Simulation summary

rhombohedral Mo3Ti in #166 by EAM (force field) => conventional cell volume (hexagonal axes, 12 atoms) 192.1 Å³
C8H7Cl4N2O2 in P21/m by r²SCAN+D3(BJ) => unit cell volume 535.6 Å³, number of atoms in the cell 46, volume per atom 11.64 Å³
hexagonal SbZn in #191 by DFT-PBEsol => cell volume V 45.66 Å³, number of formula units Z 1, volume per atom 22.83 Å³
orthorhombic CdFe2O4 in #74 by DFT-PBEsol => unit cell volume (Z = 4) 317.1 Å³
trigonal HNPb2 in #164 by vdW-DF2 => volume of the unit cell (4 atoms) 83.38 Å³
monoclinic HfPtSnTe6 in #8 by DFT-r2SCAN => conventional cell volume (Z = 2) 577.0 Å³, volume per atom 32.05 Å³
Ni3Te4 in C2/m by DFT-r2SCAN => volume of the conventional unit cell (14 atoms) 284.8 Å³, volume per atom 20.34 Å³
rhombohedral Mo6PbS8 in #148 by SevenNet-0 (machine-learned potential) => conventional cell volume (hexagonal axes, 45 atoms) 864.8 Å³
monoclinic As3CdGa3Se2Zn in #5 by r²SCAN+rVV10 => volume of the conventional unit cell 942.0 Å³, number of atoms in the cell 40
tetragonal Cu2Ge2Sr in #139 by DFT-r2SCAN => unit cell volume 184.3 Å³, number of atoms in the cell 10, volume per atom 18.43 Å³
monoclinic As2STe2 in #10 by DFT (LDA) => cell volume (10 atoms) 241.7 Å³
orthorhombic La3Pd5 in #63 by DFT-r2SCAN => volume of the unit cell (32 atoms) 707.8 Å³
orthorhombic Ga2STe2 in #44 by r²SCAN+rVV10 => unit cell volume (10 atoms) 283.1 Å³, volume per atom 28.31 Å³
Rb2PdTeSe in Imm2 by PET-OMat-S (machine-learned potential) => volume of the conventional unit cell (Z = 2) 335.1 Å³
Lu2ScNiC4 in Immm by DFT-r2SCAN => unit cell volume (Z = 2) 192.5 Å³
rhombohedral AuNiPt3Sc in #160 by r²SCAN+rVV10 => conventional cell volume (hexagonal axes) 283.9 Å³, number of formula units Z 3
triclinic PtS4Se2Sn3Te2 in #1 by HSE06+D3(BJ) => unit-cell volume 279.1 Å³, number of atoms in the cell 12
CdO in F-43m by DFT-PBE => unit-cell volume 136.0 Å³, number of atoms in the cell 8, volume per atom 17.00 Å³
triclinic CuF3FeO in #2 by r²SCAN+rVV10 => conventional cell volume (Z = 2) 132.4 Å³
monoclinic C3Ge3Si2 in #6 by DFT-PBEsol => unit cell volume 110.0 Å³, number of formula units Z 1, volume per atom 13.75 Å³
trigonal PdSeTe in #156 by DFT-PBEsol => unit cell volume (Z = 1) 64.33 Å³, volume per atom 21.44 Å³
orthorhombic Br5CsK4 in #59 by r²SCAN+rVV10 => unit cell volume 747.2 Å³, number of atoms in the cell 20
orthorhombic Al2GaN4Y in #47 by DFT-PBEsol => conventional cell volume 82.75 Å³, number of formula units Z 1, volume per atom 10.34 Å³
tetragonal Ga2HfTa3 in #123 by DFT-r2SCAN => cell volume (6 atoms) 104.9 Å³